Simulation summary

α-CrPO4-type SrCo2Fe(PO4)3
functional: r²SCAN+U
net magnetization: 0.00 μ_B/atom

CaSi7N10 (Pc, monoclinic)
functional: r2SCAN meta-GGA
net magnetization: 0.00 μ_B/atom